DFT results

r²SCAN+D4 predicts that Ac7O8Te2 in I4/mmm has a volume of the unit cell of 849.0 Å³ and a number of formula units Z of 2.
GAM gives ScCuSeTe in R-3m a unit cell volume (hexagonal axes, 24 atoms) of 628.1 Å³.
LDA predicts that TiSTe in P-3m1, No. 164 has a unit cell volume (Z = 2) of 123.8 Å³ and a volume per atom of 20.63 Å³.
r²SCAN gives Sc3Ru2Ge3 in Cmcm, No. 63 a unit cell volume (Z = 4) of 565.8 Å³.
r²SCAN+U gives Y8Cu4MnFe3O20 in Pm, No. 6 a cell volume of 496.1 Å³ and a number of formula units Z of 1.
r²SCAN gives YRuCuSi2 in I-4m2 a volume of the conventional unit cell of 159.5 Å³ and a number of atoms in the cell of 10.
GGA-PBEsol predicts that Rh4Pt in I4/m, No. 87 has a cell volume V of 138.0 Å³ and a number of atoms in the cell of 10.
LDA gives NbRu4Al in F-43m, No. 216 a unit cell volume (24 atoms) of 351.8 Å³ and a volume per atom of 14.66 Å³.
r²SCAN+U gives MnTeO5 in P-1, No. 2 a volume of the unit cell (14 atoms) of 145.0 Å³.
r²SCAN predicts that TaV4Mo in Cmmm, No. 65 has a unit cell volume (12 atoms) of 174.2 Å³.
GGA-PBEsol predicts that Ag2AuIn in P4/mmm has a unit-cell volume of 71.18 Å³ and a number of atoms in the cell of 4.
r²SCAN+rVV10 gives La2MgSnTe6 in P4mm, No. 99 a conventional cell volume of 310.2 Å³ and a number of atoms in the cell of 10.
LAK predicts that PdIn3 in Pm-3m, No. 221 has a cell volume V (4 atoms) of 91.66 Å³.
r²SCAN predicts that AgFe3Se5 in C2221, No. 20 has a volume of the unit cell of 874.1 Å³ and a number of atoms in the cell of 36.
BEEF-vdW predicts that VSn3Se8 in P-3m1, No. 164 has a cell volume V (12 atoms) of 318.1 Å³.
GGA-PBEsol gives VO in P4/nmm, No. 129 a volume of the conventional unit cell (4 atoms) of 34.76 Å³.
r²SCAN predicts that LaMg12 in I4/mmm, No. 139 has a unit-cell volume (26 atoms) of 629.5 Å³.
r²SCAN predicts that SrMg2O3 in Cmc21, No. 36 has a cell volume of 342.7 Å³, a number of atoms in the cell of 24 and a volume per atom of 14.28 Å³.
r²SCAN gives MgCu2SnTe4 in P-42m, No. 111 a unit-cell volume (Z = 1) of 239.6 Å³.
PET-OMat-S (machine-learned potential) predicts that Mg2Zn2S3Se in P4/mmm, No. 123 has a cell volume V of 144.3 Å³, a number of atoms in the cell of 8 and a volume per atom of 18.04 Å³.
GGA-PBEsol predicts that Lu4As3P in Pm-3m, No. 221 has a unit cell volume of 172.3 Å³ and a number of formula units Z of 1.
r²SCAN predicts that Ag3AsO4 in P-43n, No. 218 has a unit cell volume (Z = 2) of 231.4 Å³.
r²SCAN+rVV10 gives CsSiTe3 in Cc, No. 9 a unit cell volume of 1524 Å³ and a number of formula units Z of 8.
r²SCAN+D3(BJ)-ATM+SOC predicts that CsCl2 in C2/m, No. 12 has a volume of the conventional unit cell (Z = 4) of 457.9 Å³.